Computed values

formula, space group, system, observed, method, remark, heat-capacity-weighted average of the mode Grüneisen parameters at 300 K
cubic Li (metallic lithium), Fm-3m, -, "Li (bcc, Im-3m): Grüneisen parameter 0.9", DFT-PBE, doubtful, 0.864
zinc-blende gallium(III) phosphide, -, 8 GPa, "GaP (F-43m) at ambient pressure: Grüneisen parameter 0.76 (high-temperature value, thermal expansion)", DFT-PBEsol, doubtful, 0.423